First-principles data

| Compound | Symmetry | Method | Result |
|---|---|---|---|
| Ag3AlS3 | P21/c | DFT (r2SCAN) | 4d-projected electron count per Ag site in the occupied bands 9.8; band center ε_4d − E_VBM of occupied Ag states -3.56 eV; 3p-projected electron count per Al site in the occupied bands 1.7; 3p-projected electron count per S site in the occupied bands 4.9; band center ε_3p − E_VBM of occupied S states -3.25 eV |
| SrInSe2 | P1 | r2SCAN+rVV10 | 5s-projected electron count per In site in the occupied bands 1.1; band center ε_5s − E_VBM of occupied In states -5.31 eV; 5p-projected electron count per In site in the occupied bands 1.6; 4p-projected electron count per Se site in the occupied bands 5.0; band center ε_4p − E_VBM of occupied Se states -2.07 eV |
| Ba₄MgZn | P4/mmm, No. 123 | DFT (r2SCAN) | 5p-projected electron count per Ba site in the occupied bands 6.0; occupied Ba 5p band centre relative to EF -14.47 eV; 3d-projected electron count per Zn site in the occupied bands 10; occupied Zn 3d band centre relative to EF -7.10 eV |
| BiScRuO₆ | P3̄1c, No. 163 | DFT (r2SCAN) | 4d-projected electron count per Ru site in the occupied bands 5.5; occupied Ru 4d band centre relative to EF -4.54 eV; 2p-projected electron count per O site in the occupied bands 4.9; occupied O 2p band centre relative to EF -3.20 eV |
| Mg₃PtZn | Pmmn, No. 59 | DFT (r2SCAN) | 5d-projected electron count per Pt site in the occupied bands 9.5; occupied Pt 5d band centre relative to EF -3.54 eV; 3d-projected electron count per Zn site in the occupied bands 10; occupied Zn 3d band centre relative to EF -7.56 eV |
| C4H20B6N2O14 | P-1 | r2SCAN+rVV10 | 2p-projected electron count per C site in the occupied bands 2.9; band center ε_2p − E_VBM of occupied C states -4.58 eV; 1s-projected electron count per H site in the occupied bands 0.5; band center ε_1s − E_VBM of occupied H states -5.45 eV; 2p-projected electron count per B site in the occupied bands 1.1; band center ε_2p − E_VBM of occupied B states -5.03 eV |
| La₂RuPt₃Si₄ | P4̄m2, No. 115 | DFT (r2SCAN) | 5d-projected electron count per Pt site in the occupied bands 8.9; occupied Pt 5d band centre relative to EF -4.50 eV; 3p-projected electron count per Si site in the occupied bands 2.8; occupied Si 3p band centre relative to EF -3.95 eV |
| Pt₅Ag₂Zn | I4/mmm, No. 139 | DFT (r2SCAN) | 5d-projected electron count per Pt site in the occupied bands 9.1; occupied Pt 5d band centre relative to EF -3.10 eV; 4d-projected electron count per Ag site in the occupied bands 9.8; occupied Ag 4d band centre relative to EF -4.43 eV; 3d-projected electron count per Zn site in the occupied bands 10; occupied Zn 3d band centre relative to EF -7.18 eV |
| Sr(NH₃)₂Cl₂ | C2/m, No. 12 | r2SCAN+rVV10 | 2p-projected electron count per N site in the occupied bands 4.4; band center ε_2p − E_VBM of occupied N states -3.50 eV; 1s-projected electron count per H site in the occupied bands 0.5; band center ε_1s − E_VBM of occupied H states -5.20 eV; 3p-projected electron count per Cl site in the occupied bands 5.8; band center ε_3p − E_VBM of occupied Cl states -0.78 eV |
| Hf₄MnIr₃ | I4/mmm, No. 139 | DFT (r2SCAN) | 5d-projected electron count per Hf site in the occupied bands 3.0; occupied Hf 5d band centre relative to EF -3.34 eV; 3d-projected electron count per Mn site in the occupied bands 6.0; occupied Mn 3d band centre relative to EF -1.47 eV; 5d-projected electron count per Ir site in the occupied bands 7.9; occupied Ir 5d band centre relative to EF -3.70 eV |
| B₆O | R3̄m, No. 166 | DFT (r2SCAN) | 2p-projected electron count per B site in the occupied bands 2.1; band center ε_2p − E_VBM of occupied B states -4.58 eV; 2p-projected electron count per O site in the occupied bands 4.6; band center ε_2p − E_VBM of occupied O states -7.15 eV |
| MgNiAs | R3̄m, No. 166 | DFT (r2SCAN) | 3d-projected electron count per Ni site in the occupied bands 9.0; occupied Ni 3d band centre relative to EF -2.06 eV; 4s-projected electron count per As site in the occupied bands 1.7; occupied As 4s band centre relative to EF -11.83 eV; 4p-projected electron count per As site in the occupied bands 4.5; occupied As 4p band centre relative to EF -3.91 eV |
| Ca₂SnSbN | P4/mmm, No. 123 | DFT (r2SCAN) | 5s-projected electron count per Sn site in the occupied bands 1.7; occupied Sn 5s band centre relative to EF -6.82 eV; 5p-projected electron count per Sn site in the occupied bands 2.2; occupied Sn 5p band centre relative to EF -3.26 eV; 5s-projected electron count per Sb site in the occupied bands 1.8; occupied Sb 5s band centre relative to EF -9.60 eV |
| K(NH₃)₂Cl | C2/c, No. 15 | r2SCAN+rVV10 | 3p-projected electron count per K site in the occupied bands 6.0; band center ε_3p − E_VBM of occupied K states -11.40 eV; 2p-projected electron count per N site in the occupied bands 4.4; band center ε_2p − E_VBM of occupied N states -3.78 eV; 1s-projected electron count per H site in the occupied bands 0.5; band center ε_1s − E_VBM of occupied H states -5.61 eV |
| Ca₃Ni₄Zn₂ | C2/m, No. 12 | DFT (r2SCAN) | 3d-projected electron count per Ni site in the occupied bands 9.1; occupied Ni 3d band centre relative to EF -1.62 eV; 3d-projected electron count per Zn site in the occupied bands 10; occupied Zn 3d band centre relative to EF -7.30 eV |
| Pd₃Pt₂Au₃ | Immm, No. 71 | DFT (r2SCAN) | 4d-projected electron count per Pd site in the occupied bands 9.4; occupied Pd 4d band centre relative to EF -2.20 eV; 5d-projected electron count per Pt site in the occupied bands 9.0; occupied Pt 5d band centre relative to EF -2.67 eV; 5d-projected electron count per Au site in the occupied bands 9.7; occupied Au 5d band centre relative to EF -4.01 eV |